DFT results

We ran PBEsol+DMFT on ZnAg₅CuNi in #47 and found that its electronic heat capacity coefficient γ is 11.496 mJ/(mol K²).
When Co₄Ir in #87 is calculated with PBEsol+DMFT, the electronic heat capacity coefficient γ is 53.85 mJ/(mol K²).
We ran PBEsol+DMFT on Fe₂RuV in #123 and found that its electronic heat capacity coefficient γ is 29.876 mJ/(mol K²).
We ran PBEsol+DMFT on FeTa₅ in #12 and found that its electronic heat capacity coefficient γ is 12.558 mJ/(mol K²).
When PdNi₃Co₄ in #10 is calculated with PBEsol+DMFT, the electronic heat capacity coefficient γ is 177.60 mJ/(mol K²).
We ran PBEsol+DMFT on the (11-20) surface of Ti2Cr2CN3 in R-3m (5.9 Å film) and found that its electronic heat capacity coefficient γ is 28.352 mJ/(mol K²).
We ran PBEsol+DMFT on Pb₄Rh₃Co₃Ba₂ in #191 (periodic 1/1 multilayer) and found that its electronic heat capacity coefficient γ is 102.97 mJ/(mol K²).
When Ir₃Co in #221 is calculated with PBEsol+DMFT, the electronic heat capacity coefficient γ is 17.528 mJ/(mol K²).